Simulation summary

r2SCAN gives triclinic Au2HPS4 [P1] a transverse sound velocity vt of the polycrystalline aggregate of 0.997 km/s and a θD^el of 113.6 K.
r2SCAN predicts that hexagonal Mn2GaN [P63/mmc] has a volume-normalized absorption cross section of a small nanosphere in water (400–700 nm) of 15 μm²/μm³ and a volume-normalized absorption cross section of a small nanosphere in water (700–1350 nm) of 5.3 μm²/μm³.
r2SCAN predicts that orthorhombic ZnScCrS4 [Imma] (temperature: 300 K) has a median phonon mean free path for heat conduction of 190 nm, a median velocity of the phonons responsible for heat conduction of 3.2 km/s and a thermal-conductivity-weighted median phonon lifetime of 43 ps.
r²SCAN+rVV10 with HSE06 band edges gives sulfur on the bromine site in rhombohedral InBr3 [R-3] (in the growth environment that most promotes this defect) a formation energy with the Fermi level at midgap of 1.58 eV.
r2SCAN gives the (110) surface of ZnGaGeN3 [Pna21] a surface ionisation energy of 5.40 eV.
r2SCAN gives monoclinic KHPO3F [P21] a bulk-to-shear modulus ratio of 2.33, a longitudinal sound velocity of 3.85 km/s, a transverse speed of sound of 2.01 km/s, a mean sound velocity vm of 2.25 km/s, a Debye temperature θD of 279 K and a minimum phonon thermal conductivity of 0.76 W/m-K.
r²SCAN+U gives cubic perovskite PbVO3 a d ln M/d ln V of 0.93 and a modulus of hydrostatic compression of 198 GPa.
SCAN+rVV10 predicts that tetragonal RuNi2Pt2Pd [P4/mmm] (under biaxial strain of +2% in the (001) plane) (remark: doubtful) has a magnetic moment per atom of 0.29 μ_B/atom.
r2SCAN predicts that monoclinic Sc6AlN7(001) [C2/m] (13.8 Å thick film) has a surface ionisation energy of 3.77 eV.
r2SCAN predicts that the (210) surface of A15 Mo3Sn [Pm-3n] has a vacuum work function of 4.35 eV.
r2SCAN predicts that monoclinic HfZrSi2 [P21/m] has an electronic DOS at the Fermi energy of 0.21 per eV per atom.
r²SCAN + spin-orbit coupling gives p-type transport in cubic CaTa2O6 [Pm-3] a peak τ-scaled power factor σS²/τ at 300 K of 17 ×10¹⁰ W/(m K² s), a peak τ-scaled power factor σS²/τ at 600 K of 27 ×10¹⁰ W/(m K² s) and a peak τ-scaled power factor σS²/τ at 900 K of 29 ×10¹⁰ W/(m K² s).
r2SCAN gives CuTiO3 [P-1] a single-crystal elastic constant C45 of 17.6 GPa, a single-crystal elastic constant C46 of 3.9 GPa and a single-crystal elastic constant C56 of 5.7 GPa.
SevenNet-l3i5 (machine-learned potential) predicts that hexagonal FePd5 [P-62m] has a single-crystal elastic constant C44 of 29.72 GPa, a Poisson's ratio (Voigt–Reuss–Hill average) of 0.375, an aggregate compressional wave velocity VP of 4.573 km/s, a transverse sound velocity vt of the polycrystalline aggregate of 2.045 km/s and a θD^el of 279.7 K.
r²SCAN+rVV10 gives C2/m As2Te3 (201) on a F-43m InAs (110) substrate a work of separation per unit area of 0.29 J/m², a d_min (film–substrate) of 3.02 Å and an interface dipole (ID) of -0.32 eV.
r2SCAN gives cubic Sr2BiNbO6 [Pn-3] a splitting of the top two valence bands of 0.03 eV.
HSE06 gives triclinic RbAg2ReCl8 [P-1] a theoretical bandgap Eg for a single spin orientation of 2.85 eV.
HSE06 predicts that tetragonal LaPtBi2 [P4/nmm] (remark: without LO-TO splitting) has a highest-frequency Γ mode without LO–TO splitting of 128 cm^-1.
r²SCAN+rVV10 gives tetragonal ZrTaN [P4/nmm] a mass density of 11.02 g cm⁻³, a decomposition energy ΔEd (compound minus competing phases) of 36 meV per atom, an E_coh per atom of 7.66 eV per atom and a DOS at EF of 0.47 per eV per atom.
r2SCAN gives monoclinic Rb3GdBr6 [C2/c] (remark: the magnetic order is undecided) a maximum local magnetic moment of 6.97 μ_B, a magnetization of 0.21 T and a ferromagnetic stabilization energy relative to the lowest competing magnetic order of 0.0 meV per magnetic atom.
r²SCAN+rVV10 gives trigonal TlHgScBr6 [P312] an E_f of -1.22 eV per atom.
r2SCAN predicts that hexagonal MgAuIn [P-62m] has a principal component of the electric field gradient at the magnesium site of -0.93 ×10²¹ V/m², an EFG asymmetry (Mg) of 0.64, a Mg quadrupolar coupling magnitude of 4.46 MHz, a frequency of the uppermost Mg NQR line of 1.25 MHz, a principal component of the electric field gradient at the indium site of -5.40 ×10²¹ V/m² and an EFG asymmetry (In) of 0.51.
MACE-MPA-0 (machine-learned potential) predicts that Ti4Nb4W4CoCu3 [P-43m] (remark: without LO-TO splitting) has a highest-frequency Γ mode without LO–TO splitting of 233 cm^-1.
sX-LDA gives rhombohedral RbLi2As [R-3m] (at the lattice parameters of RbLi2Sb) a theoretical E_gap of 0.66 eV.